First-principles data

Crystal & Space group & Case & Theory & Remark & Result \\
\hline
K$_{2}$MnCl$_{4}$Br$_{2}$ & I4/mmm, #139 & +2.4% (001) biaxial strain, out-of-plane dimension fixed & hybrid DFT (HSE06) & - & calculated E$_{g}$ 1.40 eV \\
La5B2O2N4 & C2/m & - & DFT (r2SCAN) & - & single-crystal elastic constant C46 2.8 GPa \\
CaPtF6 & P-31c & - & DFT (r2SCAN) & - & atomization energy per atom with SOC 4.17 eV per atom \\
Li3Ni3Sn2 & R3m & - & DFT (r2SCAN) & - & real permittivity ε′ at 633 nm -6.1; dielectric loss factor ε″ at 633 nm wavelength 9.4 \\
Y$_{2}$ZnS$_{4}$ & Pnma, #62 & Zn-on-S antisite defect (ZnS), crystallographic site 8d, x/a = 0.17, y/b = 0.52, z/c = 0.25 & hybrid DFT (HSE06) & further charges may be stable & (+4/+2) CTL above the VBM 1.31 eV; (+4/+2) CTL below the CBM 2.08 eV; (+2/0) CTL above the VBM 2.52 eV; (+2/0) CTL below the CBM 0.86 eV; (0/-1) CTL above the VBM 3.25 eV; (0/-1) CTL below the CBM 0.14 eV \\
Co3Mn3Sn2O16 & Cm & - & hybrid DFT (HSE06) & - & magnitude of the largest Mn magnetic moment within atomic spheres 2.64 μ_B; magnitude of the largest Co magnetic moment within atomic spheres 0.98 μ_B; magnitude of the largest O magnetic moment within atomic spheres 0.11 μ_B \\
Al$_{7}$P$_{2}$As$_{3}$Sb$_{2}$ & R3m, #160 & - & DFT (r2SCAN) & - & min. optical phonon freq. at Γ (imag. as negative) 38.50 cm^-1 \\
Pd$_{5}$Cu$_{2}$Au$_{5}$ & C2/m, #12 & - & DFT (r2SCAN) & - & volume per atom 15.4 Å³/atom \\
cation-ordered rocksalt Li$_{3}$NbO$_{4}$ & - & native Nb interstitial (Nb$_{\mathrm{i}}$) & r2SCAN with HSE06 band edges & - & number of unpaired electrons (q = +5) 0.00; number of unpaired electrons (q = +4) 1; number of unpaired electrons (q = +3) 0.00; number of unpaired electrons (q = +2) 1; number of unpaired electrons (q = 0) 1; number of unpaired electrons (q = -1) 0.00 \\
CaFe$_{2}$Br$_{8}$ & C2/m, #12 & - & r2SCAN+U+rVV10 shifted to the HSE06 gap & - & n (E ∥ b, λ = 589 nm) 1.95; refractive index at 589 nm at 11° to the c axis 2.03; refractive index for 589 nm light polarised at an angle of 16° to the a-axis 2.14 \\
Pd2Pb3 & P63/mmc & - & DFT-PBEsol & without LO-TO splitting & highest Γ-point phonon frequency 162 cm^-1 \\
Ca$_{3}$Sn & P6$_{3}$/mmc, #194 & - & DFT (r2SCAN) & - & ρ × λ (worst axis) 57.9 ×10⁻¹⁶ Ω m² \\
HfO$_{2}$(001) surface & P4$_{2}$/nmc, #137 & - & r2SCAN+rVV10 & - & surface energy per unit area 1.73 J/m2 \\
CeTh$_{3}$N$_{4}$ & Cmmm, #65 & - & DFT (r2SCAN) & - & volume per atom 17.1 Å³/atom \\
BaCa2Ag2Sn2 & R-3m & - & DFT (r2SCAN) & - & Im ε$_{inter}$ at ħω = 0.5 eV 0.51; Im ε$_{inter}$ at ħω = 0.75 eV 2.4; Im ε$_{inter}$ at ħω = 1 eV 8.7; Im ε$_{inter}$ at ħω = 1.25 eV 6.7; Im ε$_{inter}$ at ħω = 1.5 eV 9.0; Im ε$_{inter}$ at ħω = 2 eV 19 \\
monoclinic GaPS2Se2 & C2 & - & WC & - & E$_{f}$ -0.34 eV per atom \\
NdHO & P4/nmm, #129 & - & DFT (r2SCAN) & - & Nd-projected mean phonon frequency 138 cm^-1; O-projected mean phonon frequency 376 cm^-1; H-projected mean phonon frequency 920 cm^-1 \\
Na$_{2}$Ni$_{2}$MnO$_{6}$ & C2/m, #12 & - & r2SCAN+U & - & volume per atom 10.6 Å³/atom \\
ZrNi$_{2}$Pt & P4/mmm, #123 & - & DFT (r2SCAN) & - & ρ × λ (worst axis) 74.3 ×10⁻¹⁶ Ω m² \\
Sr2AlSbO6 & Fm-3m & (100) surface, ending in Sr2O2 over AlSbO4, from the bulk band edges & hybrid DFT (HSE06) & - & surface IP 4.84 eV \\
molybdenum trioxide (100) [Pnma] on zirconia (101) [P4$_{2}$/nmc], fit 3 & - & - & r2SCAN+rVV10 with HSE06 band edges & - & valence band lineup (MoO$_{3}$ measured from ZrO$_{2}$) -1.63 eV; conduction band lineup (MoO$_{3}$ measured from ZrO$_{2}$) -4.12 eV \\
MgMnInO$_{4}$ & P4$_{1}$22, #91 & - & r2SCAN+U & - & electron mass m* in the basal (ab) plane 1.2 m_0; conduction-band effective mass along c 8.8 m_0 \\
RbNa$_{2}$BO$_{3}$ & Pmmn, #59 & Na-on-Rb antisite defect (NaRb), growth conditions giving the lowest defect formation energy & r2SCAN with HSE06 band edges & - & E$_{form}$ at the VBM (q = 0) 0.31 eV; E$_{form}$ at the VBM (q = -1) 5.18 eV \\
Ge$_{2}$Si$_{3}$C$_{3}$ & P3m1, #156 & applied [11$\bar{2}$0]–[1$\bar{1}$00] shear of +1.5% & DFT (r2SCAN) & - & min. optical phonon freq. at Γ (imag. as negative) 72.83 cm^-1 \\
Y$_{7}$Ni$_{2}$Zn & P4/mbm, #127 & - & DFT (r2SCAN) & - & Fermi-level DOS projected onto Y 4d orbitals (per eV per Y atom) 1.20; Fermi-level DOS projected onto Ni 3d orbitals (per eV per Ni atom) 0.29; Fermi-level DOS projected onto Zn 3d orbitals (per eV per Zn atom) 0.019 \\
ZnC$_{4}$N$_{6}$ & Pnma, #62 & - & r2SCAN+rVV10 & - & energy above hull (E$_{hull}$) 293 meV/atom; cohesive energy (E$_{coh}$) 5.36 eV per atom; mass density 1.99 g cm⁻³ \\
ZnPt$_{2}$O$_{6}$ & P$\bar{3}$1m, #162 & - & DFT (r2SCAN) & - & d ln M/d ln V 0.04; bulk modulus B 144 GPa \\
EuNi$_{2}$As$_{2}$ & I4/mmm, #139 & 151Eu Mössbauer spectrum & DFT (r2SCAN) & - & Eu Mössbauer shift δ (w.r.t. EuF$_{3}$) -9.2 mm/s; Eu quadrupole coupling constant -2.36 mm/s; Eu-site V$_{zz}$ -1.88 ×10²¹ V/m²; EFG asymmetry parameter η at the Eu site 0.00 \\
Ag3TaS4 & P-43m & - & a fit to the RPA's screening (on r2SCAN's bands) & - & inverse screening length 1.20 Å⁻¹ \\
EuGa$_{2}$Se$_{2}$S$_{2}$ & Cccm, #66 & - & hybrid DFT (HSE06) & - & calculated E$_{g}$ 2.13 eV \\
Rb$_{4}$ZrTiAs$_{4}$ & I222, #23 & - & hybrid DFT (HSE06) & - & elastic Debye temperature θ$_{D}$ 155.0 K \\
ZnTl$_{3}$AsSe$_{4}$ & P1, #1 & under biaxial strain of +1% in the (001) plane & hybrid DFT (HSE06) & - & calculated E$_{g}$ 0.77 eV \\